1. Mg2TeSe (Pmc2_1, #26): PBE0 computed E_g 3.74 eV
2. Ni3Pu (Pm-3m, #221): AM05 computed E_g 0.00 eV
3. FePb (P6/mmm): LDA computed E_g 0.00 eV
4. MoW2S6 (Cm, #8), +2.4% equibiaxial strain in (001): MS-B86bl computed E_g 1.05 eV
5. PdGdMg2 (I4/mmm, #139): HSE12s computed E_g 0.00 eV
6. Li5NaO6 (R32, #155): PBE0 computed E_g 4.67 eV
7. Ba3Co3(TeO6)(PO4)2 (P321): HSE06 computed E_g 4.22 eV
8. AlPt2Y (P6_3/mmc, #194), (10-10) facet, 3.7 Å thick film: LDA computed E_g 0.00 eV
9. PdSr3O4 (Pnma, #62): HSE06 computed E_g 3.55 eV
10. VC (vanadium carbide) (P-6m2, #187): optB88-vdW computed E_g 0.00 eV [expt.: VC (NaCl type, Fm-3m): band gap = 0 eV (a metal, no gap)]
11. NiCoSi (Pnma, #62), (110) facet, 4.4 Å thick film: HSE03 computed E_g 0.00 eV
12. ThCoSi3 (I4mm): r²SCAN computed E_g 0.00 eV
13. Sb4N6S (Pnnm, #58): HSE06 computed E_g 1.75 eV
14. V2CPb (P6_3/mmc, #194): AM05 computed E_g 0.00 eV
15. BiAgSr (I4_1md, #109): PBEsol computed E_g 0.00 eV
16. In2ScYN4 (Pmm2, #25), -3% axial strain along [001] at fixed cross-section: evGW0@r²SCAN computed E_g 2.59 eV
17. InNiSr3O6 (C2/c, #15): r²SCAN+U computed E_g 0.83 eV
18. PbSiO3 (Pm-3m): HSE06 computed E_g 2.77 eV
19. CaSrSb (I4/mmm, #139): HSE06 computed E_g 0.59 eV
20. MnZn4Se4Te (I-4, #82): r²SCANh computed E_g 2.14 eV
21. Zn2Pd8Se (P4/mmm, #123): r²SCAN computed E_g 0.00 eV
22. Pu2KBr5 (Immm, #71): HSE06 computed E_g 0.75 eV
23. Ag2GeSTe2 (Cmc2_1, #36): B1WC computed E_g 0.65 eV
24. SnPb3S4 (R-3m, #166): TPSSh computed E_g 0.48 eV